Computed values

We ran r²SCAN+rVV10 on C11H17Br2InN4OS (P-1, #2) and found that its mean Bader charge (Br) is -0.62 e.

We ran r²SCAN with HSE06 band edges on N at the O position (N_O) in kyanite (Al2SiO5) (P-1, #2) (Wyckoff position 2i (0.26, 0.5, 0.72), at the chemical potential limit that most favours the defect) and found that its formation energy with Fermi level at valence band top (charge +3) is 0.41 eV, its formation energy with Fermi level at valence band top (charge 0) is 2.32 eV and its formation energy with Fermi level at valence band top (charge -1) is 5.62 eV.

When Fr2PI3Br2 (Cm, #8) is calculated with BEEF-vdW (remark: doubtful), the hole mass (harmonic mean over directions) is 2.224 m_e.

When Bi substituting for Te (site 2 of 6) in CsSiTe3 (Cc) (1 in 24) is calculated with PBEsol+D3 (remark: doubtful: it includes the strain energy of another functional's geometry), the substitution energy is 0.74 eV.

When Ge2As2Se5 (P-3m1, #164) is calculated with r²SCAN+SOC (remark: The undoped crystal's own electrons and holes change the coefficient by 10 μV/K or more up to 10¹⁹ per cm³ at 600 K and up to 10¹⁹ at 900 K, and the second set's often at heavier doping and lower temperature too. Those values hang on the gap, and on giving electrons and holes the same relaxation time. r2SCAN usually makes a gap too narrow. HSE06 gives these bands a gap of 0.70 eV), the undoped Seebeck coefficient with scattering by density of states (300 K) is -357 μV/K, the undoped Seebeck coefficient with scattering by density of states (600 K) is -204 μV/K and the undoped Seebeck coefficient with scattering by density of states (900 K) is -159 μV/K.

Experimentally, Li2O (Fm-3m) has a band gap of 8.0 eV (single crystal). When Li2O (Fm-3m) is calculated with PBE0, the calculated band gap is 7.39 eV.

When Nb2NiGa3 (P63/mmc, #194) is calculated with r2SCAN, the electrons per atom (filled shells, Nb 4d) is 4.3, the band centre from the Fermi level (filled shells, Nb 4d) is -2.01 eV, the electrons per atom (filled shells, Ni 3d) is 8.8, the band centre from the Fermi level (filled shells, Ni 3d) is -2.10 eV, the electrons per atom (filled shells, Ga 4s) is 0.9 and the band centre from the Fermi level (filled shells, Ga 4s) is -7.66 eV.

When AlCr4Se8 (F-43m, #216) is calculated with r2SCAN, the mean phonon frequency (Al) is 295 cm-1, the mean phonon frequency (Cr) is 198 cm-1 and the mean phonon frequency (Se) is 148 cm-1.